Calculated properties

According to r²SCAN+rVV10, monoclinic Na₂TlOsBr₈ (P2/m, monoclinic) has a magnitude of the Os spin magnetic moment with spin-orbit coupling of 0.67 Bohr magnetons.
At the r²SCAN0 level, CaIrO3-type Al2O3 (Cmcm) shows a net magnetic moment μ of 0.00 μB per atom.
According to r²SCAN with hybrid band edges, a-Sm₀.₉Nb₀.₁O₁.₆ on GaN (remark: a learned potential made the glass; 4f levels left out) has a hole barrier height of 0.943 eV.
According to r2SCAN, tetragonal CaAgAs (I4/mmm, tetragonal) has a lowest zone-centre optic mode frequency (negative when imaginary) of 70.56 cm⁻¹.
According to r²SCAN with HSE06 band edges, Sn on the Si site in alpha-quartz SiO₂ (P3₂21, trigonal) (growth conditions giving the lowest defect formation energy) has a formation energy (charge 0, Fermi level at VBM) of 1.75 eV, a formation energy (charge -1, Fermi level at VBM) of 7.84 eV and a formation energy (charge -2, Fermi level at VBM) of 14.10 eV.
At the r2SCAN level, tetragonal EuCuOSe (P4/nmm, tetragonal) shows a main component V_zz of the EFG tensor at Cu of 1.58 ×10²¹ V/m², a η_Q(Cu) of 0.00, a magnitude of C_Q(Cu) of 8.40 MHz, a highest nuclear quadrupole resonance frequency of copper of 4.20 MHz, a main component V_zz of the EFG tensor at O of -0.18 ×10²¹ V/m² and a η_Q(O) of 0.00.
According to r2SCAN, monoclinic CuAg₈Zn₂ (C2/m, monoclinic) has an unscreened Drude plasma energy of 8.40 eV, a smallest principal value of unscreened ħω_p of 8.14 eV, a −ε_1/ε_2 at 633 nm of 7.2, a solar absorptance α_s (opaque) of 12 %, a VLT (10 nm film) of 53 % and a hyperbolic window width of 0.00 eV.
According to PBEsol, Mg3BN3 (P4/mmm) (+1.2% uniaxial strain along [110]) (remark: without LO-TO splitting) has a top zone-centre optical mode of 1739 cm⁻¹.